DFT results

According to HSE06, a missing Se atom (VSe) in GeSb2Se4 (R-3m, no. 166) (site 6c at 0 0 0.13) (remark: further charges may be stable) has a (+/2+) CTL above the VBM of 0.41 eV, a (+/2+) CTL below the CBM of 0.00 eV, a (0/+) CTL above the VBM of 0.41 eV and a (0/+) CTL below the CBM of 0.00 eV. At the HSE06 level, Mo replacing Sn (MoSn) in tetragonal rutile tin dioxide (remark: further charges may be stable) shows a (+/2+) CTL above the VBM of 1.14 eV and a (+/2+) CTL below the CBM of 1.70 eV. According to r2SCAN, Pt replacing Zr (PtZr) in amorphous ZrO (atomic ratio Zr:O = 33.3:66.7) (mean over sites) (remark: the same calculation in HSE06 failed its lab check; a learned potential made the glass) has a (4−/2−) CTL above the VBM of 3.27 eV. At the HSE06 level, Gd replacing Ge in alpha-germanium(II) telluride (#160) (remark: 4f levels left out) shows a (0/+) CTL above the VBM of 0.73 eV and a (0/+) CTL below the CBM of 0.00 eV. According to DD-RSH-CAM, Nb replacing Zr (NbZr) in K2ZrGe2O7 (C2/c, no. 15) has a (0/+) CTL above the VBM of 5.14 eV, a (0/+) CTL below the CBM of 2.81 eV, a (3−/0) CTL above the VBM of 7.10 eV and a (3−/0) CTL below the CBM of 0.85 eV. At the DD-RSH-CAM level, Li on Mg's site in CaMgGe (Pnma) shows a (−/0) CTL above the VBM of 0.00 eV and a (−/0) CTL below the CBM of 0.19 eV. At the HSE06 level, the F–C complex (F_i–C_Si) in α-quartz silica (remark: some electrons of C_Si–F_i(-3) may be the host's own; C_Si–F_i(-3) may not be converged; C_Si–F_i can rearrange into a lower defect) shows a (3−/2−) CTL above the VBM of 7.53 eV and a (3−/2−) CTL below the CBM of 0.26 eV. At the DD-RSH-CAM level, an interstitial H atom (H_i) in rhombohedral lanthanum gallate shows a (−/+) CTL above the VBM of 4.88 eV and a (−/+) CTL below the CBM of 1.62 eV. At the r²SCAN+rVV10 with HSE06 band edges level, Ag vacancy in CaAg2SiSe4 (I222) (remark: Its formation energy is below zero at every Fermi level, so either the crystal takes up this defect in bulk, or a competing phase that would limit it isn't listed) shows a (−/0) CTL above the VBM of 0.02 eV and a (−/0) CTL below the CBM of 0.78 eV. According to r²SCAN+rVV10 with HSE06 band edges, a missing Ba atom (VBa) in Ba2MgBi2 (Cmc21, no. 36) (site 4a at 0 0.03 0) (remark: further charges may be stable) has a (−/2+) CTL above the VBM of 0.08 eV, a (−/2+) CTL below the CBM of 0.88 eV, a (2−/−) CTL above the VBM of 0.08 eV and a (2−/−) CTL below the CBM of 0.87 eV. At the HSE06 level, a missing Al atom (VAl) in Ag2Al2Te3Se (C2, no. 5) shows a (3−/2−) CTL above the VBM of 1.32 eV and a (3−/2−) CTL below the CBM of 0.75 eV. At the HSE06 level, an interstitial C atom (C_i) in amorphous InGaZnO (atomic ratio In:Ga:Zn:O = 14.3:14.3:14.3:57.1) (mean over sites) (remark: this method failed its lab check; a learned potential made the glass; often metastable) shows a (0/2+) CTL above the VBM of 2.98 eV and a (0/2+) CTL below the CBM of -0.27 eV. At the DD-RSH-CAM level, vanadium replacing Li in LiInMo3O8 (P3m1, no. 156) (remark: further charges may be stable) shows a (+/2+) CTL above the VBM of 1.93 eV and a (0/+) CTL above the VBM of 2.62 eV. According to r2SCAN, the In–Cd complex (InGa–CdGa) in wurtzite gallium nitride (P63mc, no. 186) has a (0/+) CTL above the VBM of -0.10 eV and a (−/0) CTL above the VBM of 0.27 eV. According to r²SCAN+rVV10 with HSE06 band edges, F replacing S (FS) in P2N6H10S (P21/c, no. 14) has a (−/+) CTL above the VBM of 2.94 eV and a (−/+) CTL below the CBM of 2.71 eV. According to HSE06, C replacing As (CAs) in BeSnAsP (I212121, no. 24) has a (−/0) CTL above the VBM of 0.03 eV and a (−/0) CTL below the CBM of 1.35 eV.